Simulation summary

Si2CSn (Fmm2), +2% uniaxial strain along [001] | DFT-r2SCAN | maximum first-shell C–neighbour separation r_max 1.922 Å | avg. transverse strain εT -0.451 %